BaAg3Au2 [P6/mmm, no. 191] by r2SCAN (remark: metallic, and in good metals electrons carry most of the heat) -> bulk over shear modulus 3.74, longitudinal sound speed 3.08 km/s, transverse sound speed 1.37 km/s, mean sound speed 1.54 km/s, Debye temperature 163 K, minimum lattice thermal conductivity 0.41 W/(m K)
Pd7BiP2 [I4/mmm] by r2SCAN (remark: metallic, and in good metals electrons carry most of the heat) -> bulk over shear modulus 5.31, longitudinal sound speed 4.27 km/s, transverse sound speed 1.66 km/s, mean sound speed 1.88 km/s, Debye temperature 221 K, minimum lattice thermal conductivity 0.66 W/(m K)
La5Cu2Al [I4/mcm, no. 140] by r2SCAN (remark: metallic, and in good metals electrons carry most of the heat) -> bulk over shear modulus 2.85, longitudinal sound speed 3.11 km/s, transverse sound speed 1.52 km/s, mean sound speed 1.71 km/s, Debye temperature 166 K, minimum lattice thermal conductivity 0.37 W/(m K)
LaSc5Rh4 [P4/mmm, no. 123] by r2SCAN (remark: metallic, and in good metals electrons carry most of the heat) -> bulk over shear modulus 2.10, longitudinal sound speed 4.72 km/s, transverse sound speed 2.55 km/s, mean sound speed 2.84 km/s, Debye temperature 316 K, minimum lattice thermal conductivity 0.76 W/(m K)